Simulation summary

At the r2SCAN+rVV10 level, monoclinic Y6AlTe3Se2 (C2/m) shows an yttrium 4d density of states at the Fermi energy per eV per yttrium atom of 0.71, an aluminum 3p density of states at the Fermi energy per eV per aluminum atom of 0.40, a tellurium 5s density of states at the Fermi energy per eV per tellurium atom of 0.005, a tellurium 5p density of states at the Fermi energy per eV per tellurium atom of 0.085 and a selenium 4p density of states at the Fermi energy per eV per selenium atom of 0.054.